Crystal, Space group, Theory, Result
Sr3Ga2ZrO8, "P-3m1, No. 164", r2SCAN, unit cell volume (Z = 1) 201.9 Å³; volume per atom 14.42 Å³
Ra2CuWO6, "I4/mmm, No. 139", r2SCAN, unit cell volume (20 atoms) 284.2 Å³
C16H14N4O2, "P-1, No. 2", r2SCAN+rVV10, unit cell volume 671.8 Å³; number of atoms in the cell 72
Fe4Al3, "I4/mmm, No. 139", r2SCAN, unit cell volume 178.1 Å³; number of atoms in the cell 14
TiMo2In2C2, "P63/mmc, No. 194", r2SCAN, unit cell volume 202.3 Å³; number of formula units Z 2; volume per atom 14.45 Å³
La2TiInO6, "R-3, No. 148", SevenNet-0+D3(BJ) (machine-learned potential), "unit cell volume (hexagonal axes, Z = 3) 398.6 Å³"
HgGe5Si2As2, "I-4m2, No. 119", r2SCAN, unit cell volume (Z = 2) 462.6 Å³
ordered Ga0.8Al0.2N, "Imm2, No. 44", PBEsol, unit cell volume (20 atoms) 223.8 Å³